- Sc3Se2 (Pnma): r2SCAN Sc 3d electron count per atom (filled states) 2.1, DOS-weighted average of E − EF over occupied Sc 3d states -1.97 eV, Se 4p electron count per atom (filled states) 4.6, DOS-weighted average of E − EF over occupied Se 4p states -5.12 eV
- BeK₂Rb₂P₂ (R-3m, no. 166): r2SCAN+rVV10 formation energy relative to the convex hull 1 meV per atom, cohesive energy Ec 2.57 eV atom⁻¹, mass density 2.26 g/cm3
- RuAgSbO₆ (C2/c, no. 15): r2SCAN density of states at the Fermi energy 0.025 per eV per atom
- AlAgBa (P4/nmm, no. 129): PBEsol (remark: without LO-TO splitting) ω_max(Γ) 226 cm^-1
- HgLiNaF₆ (P312, no. 149): LDA (remark: without LO-TO splitting) ω_max(Γ) 459 cm^-1
- YCo2B2C (I4/mmm): r2SCAN nearest-neighbour bond length d(B–C) 1.50 angstrom, nearest-neighbour bond length d(Co–B) 2.08 angstrom, nearest-neighbour bond length d(Y–C) 2.47 angstrom
- BaSb₂Te₄ (Cmcm, no. 63): r2SCAN+rVV10 Ba 5p electron count per atom (filled states) 6.0, VBM-referenced center of mass of the occupied Ba 5p partial DOS -13.45 eV, Sb 5s electron count per atom (filled states) 1.9, VBM-referenced center of mass of the occupied Sb 5s partial DOS -8.86 eV, Sb 5p electron count per atom (filled states) 2.7, Te 5s electron count per atom (filled states) 1.9
- cubic ZrIr₃(110)/pyrochlore-type La₂Zr₂O₇(110): r2SCAN+rVV10 (remark: this method failed a lab check: work of separation) interfacial work of separation 1.50 J m⁻²
- TiPt₈ on ZnO(0001): r2SCAN with HSE06 band edges (remark: this method failed its lab check) n-SBH -0.19 eV, p-SBH 2.68 eV
- PuSr₂NaTe₄ (P2/m, no. 10): r2SCAN+rVV10 energy separation to the next valence band of the same spin 0.10 eV
- Nb₂CoSrN₄ (Cmcm, no. 63): r2SCAN net magnetic moment μ 0.0 μB per atom
- zirconium lead oxide glass (Pb/(Zr+Pb) = 0.49): r2SCAN+rVV10 (remark: a learned potential made the glass) mean Born charge of O -2.61 e, mean Born charge of Pb 2.89 e, mean Born charge of Zr 4.99 e
- Al₆N₂PAs₃ (P3m1, no. 156): MACE-MPA-0 (machine-learned potential) lowest ω_opt(Γ) (< 0 if imaginary) 47.91 cm^-1
- SnMn₂CsBr₈ (P-3, no. 147): r2SCAN+U+rVV10 Sn 5p electron count per atom (filled states) 1.7, Br 4p electron count per atom (filled states) 5.5, VBM-referenced center of mass of the occupied Br 4p partial DOS -2.47 eV
- Fe₂BaF₇ (P-1, no. 2): r2SCAN+U 24 component of the elastic stiffness tensor in Voigt notation 8.9 GPa, 25 component of the elastic stiffness tensor in Voigt notation 6.4 GPa, 26 component of the elastic stiffness tensor in Voigt notation -6.0 GPa, 34 component of the elastic stiffness tensor in Voigt notation 1.5 GPa, 35 component of the elastic stiffness tensor in Voigt notation -5.1 GPa, 36 component of the elastic stiffness tensor in Voigt notation 4.3 GPa
- SbPO₂Cl₆ (P2₁/c, no. 14): r2SCAN+rVV10 principal EFG component Vzz at the Sb site -11.9 ×10²¹ V/m², EFG asymmetry parameter η at the Sb site 0.42, unsigned quadrupole coupling constant (QCC) of Sb 156 MHz, highest ν_NQR(Sb) 45.5 MHz, principal EFG component Vzz at the P site 3.24 ×10²¹ V/m², EFG asymmetry parameter η at the P site 1